formula  space group  case  method  remark  result
C-type Dy$_2$O$_3$  -  C$_\text{i}$  HSE06  4f levels left out  (4+/2+) charge transition level above the VBM 2.41 eV; (4+/2+) charge transition level below the CBM 3.07 eV; (2+/+) charge transition level above the VBM 3.29 eV; (2+/+) charge transition level below the CBM 2.20 eV; (+/0) charge transition level above the VBM 3.48 eV; (+/0) charge transition level below the CBM 2.01 eV
Rb$_2$Cu$_2$TiS$_4$  P4$_2$/mcm, tetragonal  Co$_\text{Cu}$  HSE06  further charges may be stable  (+/0) charge transition level above the VBM 0.85 eV; (+/0) charge transition level below the CBM 1.78 eV